TaNb$_{3}$In$_{2}$C$_{2}$ (P3m1, #156) by r2SCAN => D(E$_{F}$) with spin-orbit interaction 0.42 per eV per atom
Pt$_{2}$RhSe$_{6}$ (C2/m, #12) by r2SCAN+rVV10 => D(E$_{F}$) with spin-orbit interaction 0.20 per eV per atom
La$_{6}$IrPt$_{2}$Br$_{3}$ (C2/m, #12) by r2SCAN+rVV10 => D(E$_{F}$) with spin-orbit interaction 0.78 per eV per atom
InGa$_{3}$Sn$_{3}$ (P6$_{3}$/m, #176) by r2SCAN => D(E$_{F}$) with spin-orbit interaction 0.48 per eV per atom
Ba2Au3GaSn4 (P-4m2) by r2SCAN => D(E$_{F}$) with spin-orbit interaction 0.39 per eV per atom
PdPtAgGa (P4mm, #99) by r2SCAN => D(E$_{F}$) with spin-orbit interaction 0.27 per eV per atom
Np$_{5}$Ge$_{4}$ (P6$_{3}$/mcm, #193) by r2SCAN => D(E$_{F}$) with spin-orbit interaction 0.99 per eV per atom
trigonal LiAcPd2Ge2 (P-3m1) by r2SCAN => D(E$_{F}$) with spin-orbit interaction 0.39 per eV per atom
Sc$_{12}$Co$_{6}$Pt (Im$\bar{3}$, #204) by r2SCAN => D(E$_{F}$) with spin-orbit interaction 0.86 per eV per atom, spin-orbit-corrected cohesive energy E$_{coh}$ 4.52 eV/atom
Re$_{3}$Tc (P6$_{3}$/mmc, #194) by r2SCAN => D(E$_{F}$) with spin-orbit interaction 0.76 per eV per atom
Mg$_{3}$Pd$_{12}$Pt (P4/mmm, #123) by r2SCAN => D(E$_{F}$) with spin-orbit interaction 1.13 per eV per atom
Cs$_{3}$KTl$_{2}$F$_{9}$ (P$\bar{3}$m1, #164) by r2SCAN => D(E$_{F}$) with spin-orbit interaction 0.12 per eV per atom
Mg$_{4}$Pt$_{2}$Zn (R$\bar{3}$m, #166) by r2SCAN => D(E$_{F}$) with spin-orbit interaction 0.34 per eV per atom, spin-orbit-corrected cohesive energy E$_{coh}$ 3.27 eV/atom
Na$_{2}$MnI$_{5}$ (Cm, #8) by r2SCAN+U+rVV10 => D(E$_{F}$) with spin-orbit interaction 0.23 per eV per atom
CaPtAu$_{3}$ (Cmcm, #63) by r2SCAN => D(E$_{F}$) with spin-orbit interaction 0.34 per eV per atom
ScGaSn (Cmcm, #63) by r2SCAN => D(E$_{F}$) with spin-orbit interaction 0.50 per eV per atom
Ta$_{4}$GaC$_{2}$S (P$\bar{6}$m2, #187) by r2SCAN => D(E$_{F}$) with spin-orbit interaction 0.30 per eV per atom
Pt$_{5}$CdGe (P4/mmm, #123) by r2SCAN => D(E$_{F}$) with spin-orbit interaction 0.65 per eV per atom
Sc2HfRh (Cmcm) by r2SCAN => D(E$_{F}$) with spin-orbit interaction 0.89 per eV per atom, spin-orbit-corrected cohesive energy E$_{coh}$ 5.30 eV/atom
Cs$_{2}$NaGeSb$_{2}$ (Ibam, #72) by r2SCAN+rVV10 => D(E$_{F}$) with spin-orbit interaction 0.26 per eV per atom
Y$_{6}$Co$_{2}$Au (Immm, #71) by r2SCAN => D(E$_{F}$) with spin-orbit interaction 0.73 per eV per atom
InGeTe$_{2}$ (R$\bar{3}$m, #166) by r2SCAN+rVV10 => D(E$_{F}$) with spin-orbit interaction 0.38 per eV per atom
Ru$_{5}$Al$_{4}$Sn (P4/mmm, #123) by r2SCAN => D(E$_{F}$) with spin-orbit interaction 0.65 per eV per atom
AgGe$_{3}$Te$_{4}$ (Imm2, #44) by r2SCAN+rVV10 => D(E$_{F}$) with spin-orbit interaction 0.39 per eV per atom
FrPtSb (P2$_{1}$/c, #14) by r2SCAN+rVV10 => D(E$_{F}$) with spin-orbit interaction 0.27 per eV per atom
Ru2HfSb (P4/mmm) by r2SCAN => D(E$_{F}$) with spin-orbit interaction 0.35 per eV per atom
Y$_{3}$Sb$_{2}$S (Immm, #71) by r2SCAN+rVV10 => D(E$_{F}$) with spin-orbit interaction 0.29 per eV per atom
CoPtGe$_{4}$ (R$\bar{3}$m, #166) by r2SCAN => D(E$_{F}$) with spin-orbit interaction 0.23 per eV per atom
Sr$_{2}$PtAg$_{3}$Sn$_{4}$ (P$\bar{4}$m2, #115) by r2SCAN => D(E$_{F}$) with spin-orbit interaction 0.44 per eV per atom
MgAg$_{4}$Au$_{2}$ (P1, #1) by r2SCAN => D(E$_{F}$) with spin-orbit interaction 0.27 per eV per atom
Sr$_{2}$Cu$_{3}$Sn$_{5}$ (Ibam, #72) by r2SCAN => D(E$_{F}$) with spin-orbit interaction 0.35 per eV per atom